Compound  Symmetry  Functional  Result
tetragonal Sr2Co3RuGe4  P-4m2, #115  r²SCAN  average net Bader charge per Sr atom 1.39 e; average net Bader charge per Co atom -0.13 e; average net Bader charge per Ru atom -0.57 e; average net Bader charge per Ge atom -0.45 e
tetragonal Pt4CuAl3  I4/mmm, #139  r²SCAN  average net Bader charge per Pt atom -1.68 e; average net Bader charge per Cu atom 0.24 e; average net Bader charge per Al atom 2.15 e